Calculated properties

Task: estimate the r2SCAN with spin-orbit coupling result for ullmannite-type NiSbSe.
Answer: average band spin splitting at the Fermi energy calculated with r2SCAN 15 meV

Task: estimate the r2SCAN with spin-orbit coupling result for Au3BaGe (P4mm).
Answer: average band spin splitting at the Fermi energy calculated with r2SCAN 133 meV

Q: What does r2SCAN with spin-orbit coupling give for LiPb3Pt2 (R3m)?
A: The average band spin splitting at the Fermi energy calculated with r2SCAN is 110 meV.

Task: estimate the r2SCAN with spin-orbit coupling result for β-HTa2 (C222).
Answer: average band spin splitting at the Fermi energy calculated with r2SCAN 48 meV